Computed values

formula, symmetry, functional, principal EFG component Vzz at the Cr site [×10²¹ V/m²], EFG asymmetry (Cr), abs(CQ) for Cr [MHz], maximum chromium nuclear quadrupole resonance (NQR) frequency [MHz], principal EFG component Vzz at the Sn site [×10²¹ V/m²], EFG asymmetry (Sn)
rhombohedral Cr3 S8 Sn1, "R-3m, No. 166", r2SCAN meta-GGA, -1.95, 0.45, 7.09, 3.66, -4.30, 0.00